First-principles data

1. ordered Si0.5Ge0.5 (Pmma): Tersoff (force field) unit-cell volume 170.2 Å³, number of atoms in the cell 8
2. ScAlSiO5 (P21/c): r2SCAN meta-GGA volume of the conventional unit cell 405.8 Å³, number of atoms in the cell 32
3. RbCoF3 (P4/mmm): r2SCAN meta-GGA volume of the conventional unit cell (Z = 1) 68.65 Å³
4. AsAl2BN4 (Cm): GGA-PBEsol unit cell volume 151.2 Å³, number of formula units Z 2
5. CaB2S4 (Cccm): GGA-PBEsol volume of the unit cell (28 atoms) 486.5 Å³
6. beta-Ca3N2: r2SCAN+D4 unit-cell volume (hexagonal axes) 538.6 Å³, number of atoms in the cell 30
7. Mn3SnN (P-4m2): MACE-MPA-0 (machine-learned potential) cell volume (Z = 1) 62.38 Å³
8. Ga2Al2As3Sb (Fmm2): MACE-MPA-0 (machine-learned potential) conventional cell volume (32 atoms) 797.7 Å³
9. Ti4TaCu3 (P4/mmm): GGA-PBEsol cell volume 117.3 Å³, number of formula units Z 1, volume per atom 14.66 Å³
10. Pb2Bi2HgTe5 (P-3m1): r2SCAN meta-GGA unit-cell volume (Z = 1) 362.5 Å³
11. hexagonal InGaO3 (P63/mmc): MACE-MPA-0 (machine-learned potential) unit cell volume 120.1 Å³, number of formula units Z 2
12. MnFe7 (P2/m): GGA-PBE volume of the conventional unit cell 91.48 Å³, number of atoms in the cell 8, volume per atom 11.44 Å³
13. berlinite AlPO4 (P3121): SevenNet-l3i5 (machine-learned potential) unit cell volume 248.2 Å³, number of formula units Z 3
14. Sc4AlInN6 (C2/m): GGA-PBE unit cell volume (24 atoms) 270.3 Å³
15. LiO (Fm-3m): GGA-PBE conventional cell volume (8 atoms) 69.20 Å³
16. Zr2SnS2Se4 (P3m1): HSE06+D3(BJ) volume of the unit cell 208.1 Å³, number of formula units Z 1